Calculated properties

Compound, Symmetry, System, Theory, Remark, Result
Sn2CaO3, "Pnma, No. 62", at 600 K, r²SCAN+rVV10, -, frequency at 50% cumulative lattice thermal conductivity for 100 nm grains 44 1/cm; frequency at 90% cumulative lattice thermal conductivity for 100 nm grains 247 1/cm
HfSnO3, "P2_1/m, No. 11", -, r²SCAN, -, V/N 14.4 Å3/atom
Pt3TeSe5, "R3, No. 146", "atomically thin sheet, 1 layer", PET-OMat-S (machine-learned potential), doubtful: it includes the strain energy of another functional's geometry, formation energy from the elements -0.38 eV per atom
MgZnSeTe, R3m, -, HSE, -, V/N 27.8 Å3/atom
BeHgS2, "Pna2_1, No. 33", -, r²SCAN, -, total (electronic + ionic) dielectric constant 13.0
ilmenite-type MgGeO3, -, "O interstitial, in the growth that favours it most", r²SCAN with HSE06 band edges, further charges may be stable, defect formation energy at the valence band maximum (q = +1) 2.47 eV; defect formation energy at the valence band maximum (q = 0) 4.10 eV; defect formation energy at the valence band maximum (q = -1) 8.40 eV; defect formation energy at the valence band maximum (q = -2) 12.67 eV
orthorhombic perovskite TiMgO3, "Pnma, No. 62", -, r²SCAN, -, zz component of the Mg electric-field-gradient tensor in its principal axis system -1.45 ×10²¹ V/m²; Mg quadrupolar asymmetry parameter ηQ 0.53; magnitude of CQ(Mg) 6.96 MHz; highest NQR transition frequency for Mg 1.99 MHz; zz component of the Ti electric-field-gradient tensor in its principal axis system 2.10 ×10²¹ V/m²; Ti quadrupolar asymmetry parameter ηQ 0.31
R-3m Sb(0001) on F-43m InAs(111)A, -, -, r²SCAN+rVV10, this method failed a lab check: work of separation, work of separation W_sep 0.50 J/m2
Sc4SbPTe2, "P2/m, No. 10", -, r²SCAN, -, ρλ figure of merit along the worst transport axis 32.9 ×10⁻¹⁶ Ω m²
IrYS3, "Pnma, No. 62", -, r²SCAN, -, V/N 18.5 Å3/atom
RuSrP, "P4/nmm, No. 129", -1.6% biaxial strain in the (001) plane, TM, -, V/N 23.3 Å3/atom
Sr6P2NBr3, "C2/m, No. 12", -, r²SCAN+rVV10, -, hole effective mass along b 2.7 mₑ; effective hole mass along a direction 3° from the a axis 2.8 mₑ; hole effective mass at 3° from the c* axis 37 mₑ